At the r2SCAN+rVV10 level, hafnium germanate (HfGeO<sub>4</sub>) in I4<sub>1</sub>/a shows a largest acousto-optic figure of merit for longitudinal sound of 1.13 10⁻¹⁵ s³/kg, a largest Brillouin figure n⁷p²/ρv of 25.0 10⁻⁹ m² s/kg, a change of the mean refractive index with pressure of -0.86 10⁻³ per GPa and a largest stress-optic coefficient of 4.47 per TPa.